lithium platinum cadmium hydride (LiPt2CdH) in P4/mmm | DFT-r2SCAN | imaginary dielectric function ε2 (interband only) at 0.5 eV: 23 | imaginary dielectric function ε2 (interband only) at 0.75 eV: 10 | imaginary dielectric function ε2 (interband only) at 1 eV: 6.6 | imaginary dielectric function ε2 (interband only) at 1.25 eV: 6.2 | imaginary dielectric function ε2 (interband only) at 1.5 eV: 6.9 | imaginary dielectric function ε2 (interband only) at 2 eV: 13
ScGeO in P4/nmm | DFT-r2SCAN | imaginary dielectric function ε2 (interband only) at 3 eV: 5.1 | imaginary dielectric function ε2 (interband only) at 5 eV: 4.7
CaMg3Ag2 intermetallic in P6_3/mmc | DFT-r2SCAN | imaginary dielectric function ε2 (interband only) at 0.5 eV: 71 | imaginary dielectric function ε2 (interband only) at 0.75 eV: 30 | imaginary dielectric function ε2 (interband only) at 1 eV: 18 | imaginary dielectric function ε2 (interband only) at 1.25 eV: 25 | imaginary dielectric function ε2 (interband only) at 1.5 eV: 26 | imaginary dielectric function ε2 (interband only) at 2 eV: 12
CaIrIn4 intermetallic in Pmma | DFT-r2SCAN | imaginary dielectric function ε2 (interband only) at 3 eV: 14 | imaginary dielectric function ε2 (interband only) at 5 eV: 7.1
YPtAl2 intermetallic in Cmcm | DFT-r2SCAN | imaginary dielectric function ε2 (interband only) at 3 eV: 11 | imaginary dielectric function ε2 (interband only) at 5 eV: 9.4
ZrTi2Co in Pnma | DFT-r2SCAN | imaginary dielectric function ε2 (interband only) at 3 eV: 20 | imaginary dielectric function ε2 (interband only) at 5 eV: 8.3
Ag2AuIn intermetallic in I4/mmm | DFT-r2SCAN | imaginary dielectric function ε2 (interband only) at 3 eV: 3.0 | imaginary dielectric function ε2 (interband only) at 5 eV: 3.9
In8GaBi2 intermetallic in C2/m | DFT-r2SCAN | imaginary dielectric function ε2 (interband only) at 0.5 eV: 189 | imaginary dielectric function ε2 (interband only) at 0.75 eV: 112 | imaginary dielectric function ε2 (interband only) at 1 eV: 82 | imaginary dielectric function ε2 (interband only) at 1.25 eV: 58 | imaginary dielectric function ε2 (interband only) at 1.5 eV: 42 | imaginary dielectric function ε2 (interband only) at 2 eV: 25
Mg3IrCu2 intermetallic in P-3m1 | DFT-r2SCAN | imaginary dielectric function ε2 (interband only) at 0.5 eV: 133 | imaginary dielectric function ε2 (interband only) at 0.75 eV: 73 | imaginary dielectric function ε2 (interband only) at 1 eV: 51 | imaginary dielectric function ε2 (interband only) at 1.25 eV: 30 | imaginary dielectric function ε2 (interband only) at 1.5 eV: 20 | imaginary dielectric function ε2 (interband only) at 2 eV: 13
ScNiRhPt intermetallic in Pmmm | DFT-r2SCAN | imaginary dielectric function ε2 (interband only) at 0.5 eV: 28 | imaginary dielectric function ε2 (interband only) at 0.75 eV: 35 | imaginary dielectric function ε2 (interband only) at 1 eV: 39 | imaginary dielectric function ε2 (interband only) at 1.25 eV: 33 | imaginary dielectric function ε2 (interband only) at 1.5 eV: 26 | imaginary dielectric function ε2 (interband only) at 2 eV: 22
SrAgBi intermetallic in P6_3/mmc | r2SCAN+rVV10 | imaginary dielectric function ε2 (interband only) at 0.5 eV: 6.2 | imaginary dielectric function ε2 (interband only) at 0.75 eV: 5.4 | imaginary dielectric function ε2 (interband only) at 1 eV: 6.5 | imaginary dielectric function ε2 (interband only) at 1.25 eV: 7.2 | imaginary dielectric function ε2 (interband only) at 1.5 eV: 6.5 | imaginary dielectric function ε2 (interband only) at 2 eV: 12
Mg2CuAu5 in Pbam | DFT-r2SCAN | imaginary dielectric function ε2 (interband only) at 3 eV: 8.0 | imaginary dielectric function ε2 (interband only) at 5 eV: 4.1